DFT results

- AgAlO4Si (I-4): HSEsol unit cell volume 186.0 Å³, number of formula units Z 2, volume per atom 13.29 Å³
- N4V3Zr3 (R32): optB88-vdW volume of the unit cell (hexagonal axes) 364.2 Å³, number of formula units Z 3
- ordered Cs0.5Rb0.5HSe (P1): WC volume of the conventional unit cell 182.7 Å³, number of atoms in the cell 6
- CoTi4N3 (P63/mmc): r²SCAN volume of the conventional unit cell (16 atoms) 170.7 Å³, volume per atom 10.67 Å³
- Ga2NTi2 (P-3m1): r²SCAN conventional cell volume 1049 Å³, number of atoms in the cell 75
- F4PbSr (R-3m): PET-MAD-S 1.6 (machine-learned potential) volume of the unit cell (hexagonal axes, 18 atoms) 302.3 Å³
- AlC (P6_3/mmc): vdW-DF2 unit cell volume 50.13 Å³, number of formula units Z 2
- ordered In0.5Ga0.25Al0.25Sb0.5P0.5 (P1): PET-OMat-S+D3(BJ) (machine-learned potential) conventional cell volume 214.2 Å³, number of atoms in the cell 8, volume per atom 26.78 Å³
- Bi2CaMg2 (P-3m1): TPSS unit cell volume (Z = 1) 152.0 Å³
- Na2MnTiS4 (P2/m): HSE conventional cell volume (8 atoms) 151.9 Å³
- tricobalt tellurate (R3): r²SCAN+U+rVV10 unit-cell volume (hexagonal axes, 30 atoms) 321.0 Å³
- Ag2BePbTe4 (Ama2): r²SCAN volume of the unit cell 1006 Å³, number of atoms in the cell 32
- ZrS2 (P21/c): PET-OMAD-S (machine-learned potential) volume of the conventional unit cell (12 atoms) 237.6 Å³
- BaSe3 (P-421m): optB86b-vdW unit cell volume 222.1 Å³, number of formula units Z 2, volume per atom 27.76 Å³
- AgGaNiSc (P-3m1): r²SCAN conventional cell volume (Z = 2) 131.7 Å³
- S5Sb4 (P2_1): MACE-MPA-0+D3(BJ) (machine-learned potential) (remark: doubtful: it relaxed to a cell whose proportions differ from the given one's by over 8%) cell volume 477.5 Å³, number of formula units Z 2